DFT results

CsCl-type CuZr | DFT-PBEsol | unit cell volume: 33.60 Å³ | number of formula units Z: 1
orthorhombic NiPd8Al2 intermetallic [Immm] | DFT-r2SCAN | unit cell volume (22 atoms): 322.3 Å³
cubic Li3NbS4 (lithium niobium sulfide) [P-43m] | DFT-PBEsol | unit cell volume: 217.5 Å³ | number of formula units Z: 1 | volume per atom: 27.19 Å³
orthorhombic TaAl intermetallic [Cmmm] | OFR2 | unit cell volume (Z = 2): 65.46 Å³ | volume per atom: 16.36 Å³